DFT results

r²SCAN predicts that Ta5Ni4P4 (I4/m) has a linear thermal expansion coefficient α$_a$ at room temperature of 7.1 ppm/°C, an axial thermal expansivity (1/b)(db/dT) at room temperature of 7.1 ppm/°C and an α$_c$(300 K) of 8.7 ppm/°C. r²SCAN predicts that tetragonal La$_3$Ta$_2$N$_6$ (I4/mmm, No. 139) has a linear thermal expansion coefficient α$_a$ at room temperature of 6.4 ppm/°C, an axial thermal expansivity (1/b)(db/dT) at room temperature of 6.4 ppm/°C and an α$_c$(300 K) of 11.5 ppm/°C. r²SCAN predicts that CuAu-ordered Ga$_{0.5}$Al$_{0.5}$N has a linear thermal expansion coefficient α$_a$ at room temperature of 3.4 ppm/°C, an axial thermal expansivity (1/b)(db/dT) at room temperature of 3.4 ppm/°C and an α$_c$(300 K) of 3.5 ppm/°C.